DFT results

Formula & Space group & Functional & Remark & Result \\
\hline
Li2AuAs & P63/mmc & r²SCAN & - & magnetic moment 0.00 μB per formula unit \\
NaMnInS3 & R3m & r²SCAN & - & net moment per formula unit 0.00 μB \\
AcInIO6 & P312 & r²SCAN & - & magnetic moment 0.97 μB/formula unit \\
Hf2CrN3 & Immm & r2SCAN+rVV10 & another spin order may be lower & net moment 2.57 μB/formula unit \\
Fe3CoNi6 & P21/m & HSE06 & - & total magnetic moment 15.71 μB/formula unit \\
Ba6Ir5O16 & Cmce & r²SCAN & - & magnetic moment per formula unit 0.99 μB \\
RbBiO3 & Cmcm & r2SCAN+rVV10 & - & total magnetic moment per formula unit 0.00 μB \\
Rh3Si & Pmma & r²SCAN & the magnetic order is undecided & magnetic moment 1.10 μB/formula unit \\
L21 MnIr2Ga & - & AM05 & other calculations of this phase find no net moment & net magnetic moment 4.04 μB/formula unit \\
chalcocyanite (CuSO4) & - & AM05 & in its own antiferromagnetic order & total magnetic moment 0.00 μB per formula unit \\
Heusler LiPd2Ge & Fm-3m & r²SCAN & - & total magnetic moment 0.00 μB per formula unit \\
Cu3VO6 & P21/c & r²SCAN & - & total magnetic moment 0.00 μB per formula unit \\